Calculated properties

crystal, space group, system, functional, unpaired electrons (charge +1), unpaired electrons (charge 0)
cubic MgHg₃Se₄, P4̄3m, nickel replacing magnesium, r²SCAN+rVV10 with HSE06 band edges, 3, 2